Calculated properties

Task: estimate the r2SCAN result for a randomly mixed alloy of Ag₀.₂₅Cu₀.₇₅GaSe₂ in I4̄2d.
Answer: volume 22.6 Å³/atom

Task: estimate the r2SCAN result for Li2CuSb in F-43m (remark: signs depend on the cell's orientation).
Answer: piezoelectric stress coefficient (e14) -0.61 C/m²

Task: estimate the HSE06 result for ordered Ge₀.₆₂₅Si₀.₃₇₅ in R3m (+2.4% uniaxial strain along [11-20]).
Answer: calculated smallest direct gap 1.034 eV, energy relative to the unstrained cell 5.808 meV/atom and uniaxial stress, positive in tension 3.517 GPa

Q: What does PBEsol on HSE06 bands + spin-orbit coupling give for ordered MgSe₀.₅Te₀.₅ in R3m (-2.4% biaxial strain in the (0001) plane)?
A: The electron mobility at 300 K (mean over directions) is 335.8 cm²/(V s), the electron mobility at 300 K (in the strained plane, on average) is 316.5 cm²/(V s), the electron mobility at 300 K (normal to the strained plane) is 374.4 cm²/(V s), the hole mobility at 300 K (mean over directions) is 42.47 cm²/(V s), the hole mobility at 300 K (in the strained plane, on average) is 62.82 cm²/(V s) and the hole mobility at 300 K (normal to the strained plane) is 1.768 cm²/(V s).

Q: What does r2SCAN give for BiNb₅TaW in Pmm2?
A: The shear modulus is 80 GPa and the Young's modulus is 211 GPa.

Q: What does PBEsol give for La3CuGe3 in Imm2 (-2% biaxial strain in the (001) plane)?
A: The lowest optical phonon at the zone centre (negative if imaginary) is 54.83 cm⁻¹.

Q: What does r2SCAN give for CPtV₃ in Imma?
A: The electrons per atom (filled shells, V 3d) is 3.8, the band centre from the Fermi level (filled shells, V 3d) is -2.28 eV, the electrons per atom (filled shells, Pt 5d) is 8.9, the band centre from the Fermi level (filled shells, Pt 5d) is -3.75 eV, the electrons per atom (filled shells, C 2p) is 3.4 and the band centre from the Fermi level (filled shells, C 2p) is -4.49 eV.

Q: What does r2SCAN+U give for CuLiO₉P₃ in P1̄?
A: The energy above hull is 11 meV/atom and the density is 3.03 g/cm³.

Q: What does r2SCAN give for Nd2US5 in Pnma?
A: The hole mass (along b) is 1.2 m_e, the hole mass (along c) is 6.9 m_e and the hole mass (along a) is 26 m_e.

Q: What does LDA give for AlGaIn₂P₃Sb in Cm?
A: The calculated band gap is 0.19 eV.

Q: What does r2SCAN+rVV10 with HSE06 band edges give for a full-Heusler Co₂MnGe (111)/cubic Cs₂TeBr₆ (111) stack (remark: this method failed a lab check: a barrier's change between two metals on one substrate)?
A: The electron barrier is 0.507 eV and the hole barrier is 1.93 eV.

Task: estimate the r2SCAN result for the (100) surface of HfNi2Pt in P4/mmm (ending in NiPt over HfNi).
Answer: work function 4.82 eV

Task: estimate the r2SCAN+SOC result for CMo₂NRu₂ in Pm.
Answer: formation energy 0.06 eV/atom

Q: What does r2SCAN+rVV10 give for AgMg2InSe4 in Cm?
A: The hole mass (along b) is 0.30 m_e and the hole mass (at 2° from c) is 2.8 m_e.

Q: What does r2SCAN give for the 193Ir Mössbauer spectrum of Ir₄Sc₃Zn in P4/mmm?
A: The mean isomer shift against Ir metal is 0.52 mm/s.

Q: What does r2SCAN+rVV10 with HSE06 band edges give for the hexagonal In₂Se₃ (101̄0)/orthorhombic Ag₃PS₄ (100) heterojunction, fit 2?
A: The valence offset (film less substrate) is 0.269 eV and the conduction offset (film less substrate) is -0.163 eV.

Task: estimate the HSE06 result for the Ni₅Pt₂ (100) surface in C2/m (11.9 Å film).
Answer: calculated band gap 0.00 eV

Task: estimate the r2SCAN result for AlCTa₂ MAX phase (-2.4% biaxial strain in the (10-10) plane).
Answer: lowest optical phonon at the zone centre (negative if imaginary) 70.78 cm⁻¹

Task: estimate the SG4 result for nickel carbide in R3̄c.
Answer: volume 9.5 Å³/atom

Q: What does r2SCAN give for CuNiPdSb in F4̄3m?
A: The states at Fermi level with spin-orbit coupling is 0.45 per eV per atom.

Q: What does r2SCAN+rVV10 give for C₄H₁₈Cl₆Hg₃N₂O₂S₂ in P1̄?
A: The electrons per atom (filled shells, Cl 3p) is 5.7 and the band centre from the valence band top (filled shells, Cl 3p) is -1.37 eV.

Task: estimate the PBEsol result for Cu₆LiPd in P4/nmm (2 + 2 superlattice).
Answer: volume 11.8 Å³/atom

Q: What does r2SCAN give for AlPdY₆ in I4/mmm?
A: The mean Bader charge (Y) is 0.68 e, the mean Bader charge (Pd) is -1.99 e and the mean Bader charge (Al) is -1.80 e.

Task: estimate the r2SCAN result for ordered Cd₀.₅Zn₀.₅Te in Cm.
Answer: formation energy -0.56 eV/atom